Computed values

| Crystal | Space group | System | Functional | Remark | Result |
|---|---|---|---|---|---|
| monoclinic FePdNi | #12 | - | r²SCAN | - | cell parameter a 8.518 Å; unit-cell parameter b 3.532 Å; c-axis lattice parameter 5.345 Å; ρ_calc 9.675 g cm⁻³; ⟨d_NN⟩ 2.506 Å; conventional unit cell angle β 109.4 deg |
| monoclinic Cu₂Ni₂Zn₄SiGe | #10 | - | PBEsol | - | DOS near E_F (about ±0.4 eV) 0.272 states/eV per atom; modulus of rigidity (Hill average) 66.24 GPa; Hill Young's modulus E_H 170.2 GPa; highest Gamma-point phonon wavenumber of the calculated cell 376.3 cm-1; formation energy referenced to the P2/m phases of CuNiZn₂Ge and CuNiZn₂Si -1.095 meV per atom; Poisson's ratio (Voigt–Reuss–Hill average) 0.285 |
| triclinic AlC₃N₃Cl₆ | #2 | - | r2SCAN+rVV10 | - | E_hull 78 meV per atom; cohesion energy 4.38 eV atom⁻¹; ρ_calc 2.02 g cm⁻³ |
| BaAl3Ge3 | Pm-3n | - | r²SCAN | - | principal EFG component V_zz at the Ba site 0.00 ×10²¹ V/m²; principal EFG component V_zz at the Al site -1.31 ×10²¹ V/m²; η_Q(Al) 0.00; magnitude of the Al quadrupole coupling constant 4.64 MHz; frequency of the uppermost Al NQR line 1.39 MHz; principal EFG component V_zz at the Ge site 3.73 ×10²¹ V/m² |
| ikunolite (Bi₄S₃) | - | - | r2SCAN+rVV10 | - | reflectance at a wavelength of 450 nm 51 %; reflectance at a wavelength of 550 nm 41 %; reflectance at a wavelength of 633 nm 39 %; reflectance at a wavelength of 650 nm 39 % |
| orthorhombic Fe₃Ni₃Ir₂ | #71 | - | r²SCAN | - | atomic volume 12.1 Å³/atom |
| orthorhombic Ta₂CN | #36 | oxygen dopant on a nitrogen site (O_N), 1 out of 8 | PBEsol | - | substitution energy E_sub -1.67 eV |
| film of Pnnm iron diselenide (010) on Fm3̄m cesium hexachloroplumbate(IV) (100) | - | - | r2SCAN+rVV10 | - | work of separation W_sep 0.232 J/m²; minimum atom–atom distance between film and substrate 2.31 Å; interfacial dipole shift 0.301 eV |
| tetragonal GdPuMn₂As₂O₂ | #99 | - | r²SCAN | - | arsenic 4p density of states at the Fermi energy per eV per arsenic atom 0.009; oxygen 2p density of states at the Fermi energy per eV per oxygen atom 0.029 |
| orthorhombic Pd₃Ag₂Sn | #65 | - | r²SCAN | - | colour parameter L* 80; CIE 1976 a* coordinate -1; CIE b* 3; CIELAB chroma C* 3 |
| CaBi2HfO6 | R3 | - | r²SCAN | - | bulk modulus B 83 GPa |
| trigonal Mn₂TiO₆ | #162 | - | r²SCAN | - | ΔE_f -2.42 eV atom⁻¹ |
| hexagonal GaAmO₃ | #194 | - | r²SCAN | - | shortest Ga–O bond length 1.84 Å; shortest Am–O bond length 2.35 Å |
| trigonal Rb₃AgHg₂F₉ | #164 | - | r²SCAN | - | Ag spin moment magnitude (with SOC) 0.46 μB |
| tetragonal MnFeIr₂ | #123 | - | r²SCAN | metallic, and in good metals electrons carry most of the heat | Pugh ratio (K/G) 1.77; compressional wave velocity 5.18 km s⁻¹; transverse elastic wave velocity v_t 2.94 km s⁻¹; average sound velocity 3.27 km s⁻¹; θ_D 408 K; minimum lattice thermal conductivity κ_min 1.1 W m-1 K-1 |
| rhombohedral Pt₃AuAs₈ | #148 | - | r²SCAN | - | platinum 5d density of states at the Fermi energy per eV per platinum atom 0.28; gold 5d density of states at the Fermi energy per eV per gold atom 0.31; arsenic 4s density of states at the Fermi energy per eV per arsenic atom 0.078; arsenic 4p density of states at the Fermi energy per eV per arsenic atom 0.26 |
| Th(BH4)3 | Fm-3c | - | r²SCAN | - | ⟨q_Bader⟩(Th) 2.28 e; ⟨q_Bader⟩(B) 1.76 e; ⟨q_Bader⟩(H) -0.63 e |
| tetragonal ScRu₂IrC | #123 | - | r²SCAN | - | total DOS at the Fermi energy calculated with SOC 0.29 per eV per atom; cohesive energy with SOC 6.41 eV atom⁻¹ |
| monoclinic Sr₃BiAlO₆ | #14 | - | r²SCAN | - | electron occupation of the 6s subshell per bismuth atom 1.6; centroid of the occupied Bi 6s PDOS (E_VBM = 0) -9.42 eV; electron occupation of the 6p subshell per bismuth atom 1.6; centroid of the occupied Bi 6p PDOS (E_VBM = 0) -4.18 eV; electron occupation of the 3p subshell per aluminum atom 0.7; centroid of the occupied Al 3p PDOS (E_VBM = 0) -4.18 eV |
| β-GaS | P63/mmc | As on S's site | r2SCAN+rVV10 with HSE06 band edges | - | luminescence band width at 300 K for capture of an electron by the defect with charge 0 0.28 eV |
| monoclinic Ag₄HgSi₂S₇ | #9 | - | r²SCAN | - | C44 14.8 GPa; C55 15.0 GPa; C66 11.4 GPa; C15 6.6 GPa; C25 1.7 GPa; C35 4.6 GPa |
| 4H-SiC | #186 | vanadium dopant on a silicon site | HSE06 | shallow levels aren't counted | maximum stable defect charge q 1 e; minimum stable charge -1 e |
| tetragonal Li₂CeNdO₂Te₂ | #99 | - | r2SCAN shifted to the HSE06 gap | - | static index of refraction (electronic only) 2.23; high-frequency dielectric constant 4.96; index of refraction at 589 nm 2.30; optical anisotropy Δn in the long-wavelength limit 0.073; birefringence at 589 nm 0.087; optical absorption edge at 1 μm⁻¹ (direct transitions only) 2.85 eV |
| Mg14ZnIn | P4/mmm | - | r²SCAN | - | room-temperature resistivity 6.4 μΩ-cm |